Computed values

C12H12AgN3O5 (P-1)
functional: r2SCAN
r2SCAN gap without SOC: 2.24 eV